With AFQMC on cohesion (against r2SCAN), we obtain for BN in P63/mmc a correction by AFQMC to the cohesive energy of -0.09 eV per atom.
With AFQMC on cohesion (against r2SCAN), we obtain for scandium(III) oxide (Sc<sub>2</sub>O<sub>3</sub>) in R-3c, rhombohedral a correction by AFQMC to the cohesive energy of -0.06 eV per atom.